DFT results

| formula | space group | method | remark | result |
|---|---|---|---|---|
| BeWO4N2 | P63mc | r2SCAN+rVV10 | - | total magnetic moment 0.00 μB per formula unit |
| Sr2HfRuO6 | I4/m | DFT (r2SCAN) | - | magnetic moment 2.0 μB per formula unit |
| NaAgIn2Te4 | I-42m | r2SCAN+rVV10 | - | magnetic moment 0.00 μB per formula unit |
| FeInO2Cl2 | Pmm2 | r2SCAN+U+rVV10 | - | total magnetic moment per formula unit 0.00 μB |
| NbTcTe | F-43m | DFT (r2SCAN) | - | total spin moment 0.00 μB per formula unit |
| YAu3Zn2 | Pnma | DFT (r2SCAN) | - | total magnetic moment 0.00 μB/formula unit |
| CoAl4Cu3 | P3m1 | DFT-PBEsol | another spin order may be lower | net magnetic moment 0.56 μB/formula unit |
| La8Pd9Se12 | I-42d | DFT (r2SCAN) | - | total spin moment 0.00 μB/formula unit |
| V4WCr3 | Pmmm | DFT (r2SCAN) | - | total magnetic moment per formula unit 1.6 μB |
| Ca(O2)Cl2 | C2/m | r2SCAN+rVV10 | - | magnetic moment 0.00 μB per formula unit |
| barium zinc tungstate (Ba2ZnWO6) | Fm-3m | DFT (r2SCAN) | - | total spin moment 0.00 μB per formula unit |
| silver tetrafluoroaurate (AgAuF4) | I4/mcm | DFT-PBE | - | total magnetic moment per formula unit 0.00 μB |